Simulation summary

Calculations on barium calcium selenide (Ba2CaSe3) (P-3m1, #164) with LDA yield a cell volume V of 185.0 Å³, a number of formula units Z of 1 and a volume per atom of 30.84 Å³. Calculations on Ba2MgAl7 (P-4m2) with r²SCAN+rVV10 yield a cell volume V (10 atoms) of 241.6 Å³. Calculations on iridium palladium antimonide (IrPdSb) (P21/m, #11) with r2SCAN yield a unit cell volume of 106.1 Å³ and a number of formula units Z of 2. Calculations on CsCl-type NiAl with PBE yield a volume of the unit cell (Z = 1) of 24.21 Å³ and a volume per atom of 12.11 Å³. Calculations on Ta2CN (P3m1, #156) with HSE06 yield a unit cell volume of 53.54 Å³ and a number of atoms in the cell of 4. With MACE-MPA-0 (machine-learned potential), we obtain for molybdenum ruthenium silicide (MoRuSi) (F-43m, #216) a unit-cell volume of 198.9 Å³ and a number of atoms in the cell of 12. Calculations on iron nitride (FeN2) (Pnnm, #58) with HSE06 yield a conventional cell volume of 44.59 Å³ and a number of formula units Z of 2. With WC, we obtain for manganese aluminum silicide (MnAlSi) (I4mm, #107) a conventional cell volume of 72.13 Å³, a number of formula units Z of 2 and a volume per atom of 12.02 Å³.